Calculated properties

crystal & space group & system & functional & remark & result \\
\hline
Ga3Al10O17 & R-3m & - & r2SCAN & - & density ρ 3.97 g/cm^3; energy relative to the most stable decomposition products 117 meV per atom; cohesion energy 5.96 eV/atom; density of states at the Fermi level 0.03 per eV per atom \\
WPd$_4$ & I4/m & - & r2SCAN & metallic, and in good metals electrons carry most of the heat & electronic heat conductivity λ$_e$ at 300 K by the Wiedemann–Franz–Lorenz law 28 W/m·K; K/G 2.70; longitudinal speed of sound 5.02 km s⁻¹; shear-wave speed c$_s$ 2.50 km s⁻¹; average sound velocity 2.81 km s⁻¹; θ$_{Debye}$ 340 K; κ$_{ph}$,min 0.93 W/m·K \\
PdGe$_2$ & Pnnm & - & HSE12s & - & lowest zone-center optical phonon frequency (negative if imaginary) 55.00 cm^-1 \\
MoO3 & P63 & - & r2SCAN & - & lowest zone-center optical phonon frequency (negative if imaginary) 155.4 cm^-1 \\
BaB2S4 & Cc & - & r2SCAN & - & Ba-site V$_{zz}$ -7.45 ×10²¹ V/m²; Ba-site field-gradient asymmetry parameter 0.24; abs(C$_Q$) for Ba 42.5 MHz; highest zero-field quadrupole resonance frequency of the Ba nuclei 21.5 MHz \\
YCrF6 & R-3 & -1.5% biaxial strain in the (0001) plane & HSE06 & - & computed energy gap 5.8 eV \\
ZrCoP (2 1 0) surface & Pnma & NM calculation & r2SCAN & - & WF 3.9 eV \\
LaAu$_2$Si$_2$ & I4/mmm & - & HSE06 & - & lowest zone-center optical phonon frequency (negative if imaginary) 61.85 cm^-1 \\
Sn$_2$Nb$_2$O$_7$ & Fd$\bar{3}$m & - & r2SCAN & - & NN Nb–O separation 2.00 angstrom; NN Sn–O separation 2.30 angstrom \\
CrTiO$_4$ & P2$_1$/c & - & r²SCAN+U & - & computed energy gap 0.0 eV \\
C$_5$H$_6$N$_4$ & P$\bar{1}$ & - & r²SCAN+rVV10 & - & effective electron mass at 14° to the c direction 1.9 m0; electron effective mass m* along a direction tilted 12° from the reciprocal axis a* 3.2 m0; effective mass of electrons (13° from the normal to the a–c plane) 4.9 m0 \\
chromium dioxide (1 0 0) surface & Pnma & terminated by O over Cr & r2SCAN & - & magnetization integrated within the sphere around each topmost Cr atom 1.59 μB \\
Zr$_3$PdPt$_2$Zn$_2$Al & Amm2 & - & r2SCAN & - & color coordinate L* 81; CIE a* -1; b* coordinate in CIELAB colour space 5; metric chroma C*$_{ab}$ 5 \\
Cs3BaI5 & Cm & - & r2SCAN & - & density ρ 4.05 g/cm^3; cohesion energy 2.99 eV/atom \\
Ag$_2$CdO$_4$ & I4$_1$/a & substitutional Co impurity at the Cd site & r²SCAN with HSE06 band edges & further charges may be stable & (+/0) level relative to the valence band maximum 1.34 eV; (+/0) level's depth below the conduction band minimum 0.82 eV \\
ZrTaAu & P4/nmm & - & r2SCAN & - & ρλ figure of merit along the worst transport axis 20.9 ×10⁻¹⁶ Ω m² \\